Q: What does BLYP give for Mo2BC in Cmcm?
A: The volume is 11 Å³/atom.

Q: What does r2SCAN+rVV10 give for Na₂AuSb in Cmcm?
A: The isochoric specific heat at 298 K is 0.266 J/(g K).

Q: What does r²SCAN give for Sc₄ZrIn in Pmmm?
A: The site moments (Zr) is -0.25 μB and the site moments (In) is -0.03 μB.

Task: estimate the PBEsol+SOC result for CmO₂ in Fm3̄m (-1% biaxial strain in the (111) plane) (remark: doubtful).
Answer: density of states within about 0.2 eV of the Fermi level 0.582 states/eV per atom

Q: What does r²SCAN give for the ZrO₂–crystalline Lu interface (remark: a learned potential made the glass)?
A: The work function of the parted electrode is 3.173 eV and the unrelaxed work of separation is 5.795 J/m².

Q: What does r2SCAN with HSE06 band edges give for As on B's site in cristobalite-type BAsO4 in I-4 (remark: further charges may be stable)?
A: The transition level above valence band (+2/+1) is 2.97 eV, the transition level below conduction band (+2/+1) is 3.89 eV, the transition level above valence band (+1/0) is 3.06 eV and the transition level below conduction band (+1/0) is 3.80 eV.

Q: What does r²SCAN give for Pd₅Cu₂Au in I4/mmm (remark: metallic, and in good metals electrons carry most of the heat)?
A: The bulk over shear modulus is 3.58, the longitudinal sound speed is 4.43 km/s, the transverse sound speed is 2.00 km/s, the mean sound speed is 2.26 km/s, the Debye temperature is 276 K and the minimum lattice thermal conductivity is 0.79 W/(m K).

Task: estimate the r2SCAN+rVV10 result for Te₂Se in Cmcm.
Answer: nearest neighbours (Te–Se) 2.81 Å

Task: estimate the HSE06 result for C₁₃H₁₀N₂O in P2₁.
Answer: computed least direct gap 3.69 eV and computed band gap with spin-orbit coupling 3.43 eV

Q: What does r²SCAN give for the CrFe₆Ge (001) surface in P4/mmm (2 Fe termination above CrFe and, on the other side, FeGe termination above 2 Fe)?
A: The mean surface energy is 2.03 J/m² and the mean tensile surface stress averaged over directions is 2.2 N/m.

Task: estimate the r²SCAN result for polar orthorhombic HfO₂ in Pca2₁.
Answer: electron Frohlich coupling 3.36, electron polaron binding 269 meV, hole Frohlich coupling 3.36, hole polaron binding 268 meV and hole polaron mass 5.0 m_e

Task: estimate the HSE06 result for Ti(SO₄)₂·2H₂O in P2₁/c.
Answer: computed least direct gap 4.12 eV and computed band gap with spin-orbit coupling 4.12 eV

Q: What does HSE06 give for LaAsSe in Pnma?
A: The computed least direct gap is 0.98 eV.

Q: What does r²SCAN give for CaAuZn₂Al in Imm2?
A: The permittivity at 633 nm (ε1) is -16 and the permittivity at 633 nm (ε2) is 16.

Task: estimate the r²SCAN result for K₃Ag₂F₇ in Ccce.
Answer: field gradient Vzz (Ag) 0.89 ×10²¹ V/m² and field gradient's asymmetry (Ag) 0.28

Q: What does r²SCAN give for TlPaTeO₆ in P3̄1c?
A: The field gradient Vzz (O) is 9.52 ×10²¹ V/m², the field gradient's asymmetry (O) is 0.04, the quadrupole coupling size (O) is 5.89 MHz and the highest NQR line (O) is 1.77 MHz.